## HfBe2 (space group P6/mmm)
DFT (r2SCAN) results
cell volume V: 39.18 Å³
number of formula units Z: 1